DFT results

We ran DFT (r2SCAN) on Y2FeSn6 (Cmmm, no. 65) and found that its average Y Bader charge is 1.56 e, its average Fe Bader charge is -0.09 e and its average Sn Bader charge is -0.51 e.
We ran HSEsol on La2NiSnO6 (P4/mmm, no. 123) and found that its total magnetic moment per atom is 0.20 μB per atom.
We ran DFT (PBEsol) on a neutral Al antisite on the Cu site in Pt4Cu2Al9 (P-1, no. 2) (30-atom cell) and found that its density of states N(E) averaged over approximately E_F ± 0.4 eV is 0.225 states/eV per atom.
When LaZn (Cmcm) is calculated with DFT (r2SCAN), the unscreened free-electron (Drude) plasma energy is 3.48 eV, the minimum Drude plasma frequency over polarization directions is 2.60 eV, the lowest volume plasmon energy E_p is 11.75 eV, the plasmonic quality factor −ε_1/ε_2 at 633 nm is 0.59, the solar-weighted absorptance of an optically thick sample is 35 % and the daylight transmittance of a 10 nm film is 26 %.
When HfZr2Pt3Sn3 (Amm2, no. 38) (on the lattice of HfZr2Pt3Zn3) is calculated with DFT (PBEsol), the density of states N(E) averaged over approximately E_F ± 0.2 eV is 0.726 states/eV per atom.
When Nb2Mn4Ga3C3 (C2/c, no. 15) is calculated with DFT (r2SCAN), the n(Nb 4d) per atom summed over filled states is 4.2, the band center ε_4d − E_F of occupied Nb states is -3.43 eV, the n(Mn 3d) per atom summed over filled states is 5.6, the band center ε_3d − E_F of occupied Mn states is -2.97 eV, the n(Ga 4s) per atom summed over filled states is 1.1 and the band center ε_4s − E_F of occupied Ga states is -7.13 eV.
When ErSCl (Pmmn, no. 59) is calculated with GW (G₀W₀@r²SCAN) (remark: 4f levels left out), the calculated lowest direct bandgap is 4.83 eV, the QP renormalization factor Z_VBM is 0.79 and the quasiparticle weight at the conduction band minimum is 0.82.
We ran BEEF-vdW on Ru4GeSi3 (R3) (at 4 GPa) and found that its calculated band gap E_g is 0.18 eV.
We ran DFT (r2SCAN) on SrAgRu2O8 (C2/m) and found that its magnetisation μ_0M is 0.18 T and its spin polarization at E_F is 100 %.
When ZnHgO2 (C2/c, no. 15) (-1.5% biaxial strain in the (001) plane) is calculated with DFT (r2SCAN) (remark: doubtful), the mean clamped-ion dielectric constant is 6.187 and the long-wavelength index of refraction (isotropic average) is 2.487.
When In2S2BrI (Cm, no. 8) is calculated with PET-OMat-S+D3(BJ) (machine-learned potential), the bulk modulus B is 19 GPa.
When CsNaMgPb (Ama2, no. 40) (+1.5% uniaxial strain along [001]) is calculated with DFT (r2SCAN), the average volume per atom is 42.2 Å3/atom.
We ran PBEsol+SOC on ScCu5 (F-43m) and found that its density of states N(E) averaged over approximately E_F ± 0.2 eV is 0.599 states/eV per atom.
We ran DFT (r2SCAN) on Mo3Fe8Ru (P3m1, no. 156) and found that its local magnetic moment on Ru is 1.00 μ_B.
We ran DFT (r2SCAN) on a (311)-oriented Rb2HfO3 surface (Cmcm, no. 63) (remark: perhaps lowered by a distortion) and found that its surface formation energy is 0.54 J m⁻².
When CaMg2NAs (P4/mmm, no. 123) is calculated with DFT (r2SCAN), the m_e* is 0.07 mₑ.
When La2MgMn2P2N2 (I4/mmm, no. 139) is calculated with DFT (r2SCAN), the mass per unit volume is 5.37 g cm⁻³, the signed distance to the hull of all other phases (positive above) is 70 meV atom⁻¹, the E_coh per atom is 4.76 eV per atom and the electronic DOS g(E_F) is 0.06 per eV per atom.
When Na4PoS (I41/amd) is calculated with r²SCAN+rVV10, the m_e* is 0.23 mₑ.
We ran DFT (r2SCAN) on Y2HfSi2 (P4/mbm, no. 127) and found that its bulk resistivity times mean free path along the axis where the product is largest is 23.2 ×10⁻¹⁶ Ω m² and its current spin polarization is 15 %.
We ran rev-vdW-DF2+SOC on Co2Pd2GeSi (P4mm, no. 99) and found that its calculated band gap E_g is 0.00 eV.
We ran DFT (PBEsol) on InScAl6N8 (P3m1, no. 156) and found that its average volume per atom is 11.5 Å3/atom.
When ZnBe2S3 (Fdd2, no. 43) is calculated with DFT (r2SCAN), the electron density-of-states effective mass is 0.44 mₑ, the electron effective density of states (Nc) at room temperature is 7.3e+18 per cm³, the splitting between the lowest and second-lowest conduction bands is 0.94 eV, the effective mass of holes is 0.78 mₑ, the density of states effective mass of holes is 1.6 mₑ and the effective density of states in the valence band at room temperature is 5e+19 per cm³.
We ran derived from r²SCAN and from the RPA on the volume (on r²SCAN's orbitals) on Zn2TeS (Cm, no. 8) and found that its relative shrinkage in the random-phase approximation (RPA) is -0.1 %.
When CuUF6 (P-1, no. 2) is calculated with r²SCAN+U, the electron density-of-states effective mass is 3.4 mₑ, the electron effective density of states (Nc) at room temperature is 1.6e+20 per cm³, the separation between the lowest conduction band and the next one of the same spin is 1.57 eV, the energy separation to the opposite-spin conduction band minimum is 2.26 eV, the effective mass of holes is 4.6 mₑ and the density of states effective mass of holes is 6.7 mₑ.